DFT results

r2SCAN run on LiYS2 (space group P-3m1) finished: conventional cell volume = 82.69 Å³, number of formula units Z = 1
r2SCAN run on SmAgUO5 (space group P2_1/c) finished: conventional cell volume = 938.9 Å³, number of formula units Z = 8
PBEsol run on YLu2ScO6 (space group P1) finished: cell volume (Z = 2) = 268.3 Å³
LDA run on In5AlN6 (space group P31m) finished: volume of the unit cell = 170.0 Å³, number of formula units Z = 1
MACE-MPA-0 (machine-learned potential) run on MgGa3O (space group Pm-3m) finished: conventional cell volume (5 atoms) = 84.55 Å³
r2SCAN run on InGa2BN4 (space group P3m1) finished: volume of the conventional unit cell = 88.30 Å³, number of atoms in the cell = 8, volume per atom = 11.04 Å³
HSE06 run on MoVC (space group P2_1/m) finished: unit-cell volume (Z = 2) = 68.44 Å³
PBEsol run on CdHfO3 (space group Pnma) (remark: doubtful) finished: volume of the conventional unit cell (20 atoms) = 247.1 Å³
WC run on Ga2AlPAs2 (space group P3m1) finished: unit cell volume (6 atoms) = 134.0 Å³
PBE+U run on Tl2CrF5 (space group Cmcm) finished: volume of the unit cell = 656.0 Å³, number of atoms in the cell = 32
r²SCAN+rVV10 run on NdVO4 (space group I41/amd) finished: unit cell volume (24 atoms) = 345.6 Å³, volume per atom = 14.40 Å³
PBE+U run on CoMnO(AsO4) (space group C2/c) finished: volume of the conventional unit cell (32 atoms) = 393.0 Å³
r2SCAN run on CuIr3O8 (space group Cmmm) finished: unit cell volume = 250.3 Å³, number of atoms in the cell = 24, volume per atom = 10.43 Å³
r2SCAN run on KAgBi2O4 (space group C2) finished: unit cell volume = 282.9 Å³, number of formula units Z = 2, volume per atom = 17.68 Å³
r2SCAN run on V5Sb (space group Cmmm) finished: conventional cell volume = 174.0 Å³, number of formula units Z = 2, volume per atom = 14.50 Å³
r2SCAN run on BaSr(SeO3)2 (space group R-3) finished: conventional cell volume (hexagonal axes) = 539.1 Å³, number of atoms in the cell = 30